Q: What does PET-MAD, on structures that it relaxed and DFT didn't give for the (001) surface of MgZrCu2Sn2 (space group P-4m2) (remark: on the first side of (001), nearest to Cu and Sn)?
A: The MLIP energy of adjacent coadsorbed H2 fragments (MLIP-relaxed structures) is -0.71 eV.